Calculated properties

compound & symmetry & theory & result \\
\hline
Fr2ICl & R-3m & r²SCAN+rVV10 & volume of the unit cell (hexagonal axes) 614.2 Å³; number of formula units Z 3 \\
Mn₂CoZnC & #123 & r2SCAN & volume of the unit cell 59.00 Å³; number of formula units Z 1 \\
MnFeIrO₆ & #163 & r2SCAN & volume of the unit cell 176.2 Å³; number of atoms in the cell 18 \\
MgHgTe2 & R3m & PBEsol & volume of the unit cell (hexagonal axes) 407.8 Å³; number of formula units Z 3 \\
PbP₂O₆ & #12 & MACE-MPA-0 (machine-learned potential) & volume of the unit cell (Z = 2) 282.7 Å³; volume per atom 15.70 Å³ \\
BiScS₃ & #161 & r2SCAN & volume of the unit cell (hexagonal axes) 720.3 Å³; number of atoms in the cell 30 \\
Sr₂FeCrO₆ & #12 & r²SCAN+U & volume of the unit cell 229.8 Å³; number of atoms in the cell 20 \\
Cs₃Li₂Br₅ & #44 & PBEsol & volume of the unit cell (20 atoms) 651.4 Å³ \\
Fe₃Ga₂Ge₃ & #118 & LDA & volume of the unit cell (Z = 4) 406.1 Å³ \\
TiTaCr4 & F-43m & SOGGA & volume of the unit cell (24 atoms) 314.8 Å³ \\
V3O5 & P2/c & r²SCAN+U & volume of the unit cell (Z = 4) 329.6 Å³ \\
Ag₃BiS₃ & #13 & r²SCAN+rVV10 & volume of the unit cell (Z = 2) 325.4 Å³; volume per atom 23.24 Å³ \\
WRh₂ & #71 & r2SCAN & volume of the unit cell 86.02 Å³; number of atoms in the cell 6 \\
Sr₂AuSb & #225 & r²SCAN+rVV10 & volume of the unit cell (16 atoms) 481.8 Å³; volume per atom 30.11 Å³ \\
BaAuSi & #187 & rev-vdW-DF2 & volume of the unit cell 81.21 Å³; number of formula units Z 1 \\
PdTe₂ & #205 & MACE-MPA-0 (machine-learned potential) & volume of the unit cell (12 atoms) 300.8 Å³; volume per atom 25.06 Å³ \\
Cu2ZnSnS4 & P-42m & PET-OMAD-S (machine-learned potential) & volume of the unit cell 155.1 Å³; number of atoms in the cell 8 \\
Lu₃O & #167 & r2SCAN & volume of the unit cell (hexagonal axes, Z = 6) 504.6 Å³ \\
NaAlH₄ & #74 & r2SCAN & volume of the unit cell (24 atoms) 302.9 Å³; volume per atom 12.62 Å³ \\
NaBa₃Cu₃P₃ & #160 & r²SCAN+rVV10 & volume of the unit cell (hexagonal axes, 30 atoms) 763.5 Å³ \\
Ru₃Ga & #194 & PBE & volume of the unit cell 112.1 Å³; number of formula units Z 2 \\
Rb₂NaHgF₆ & #225 & r2SCAN & volume of the unit cell (Z = 4) 675.9 Å³ \\
BaSrLaHfO₆ & #8 & OFR2 & volume of the unit cell (20 atoms) 316.7 Å³ \\
Ba₄AsSe₃ & #139 & r²SCAN+rVV10 & volume of the unit cell 581.3 Å³; number of atoms in the cell 16 \\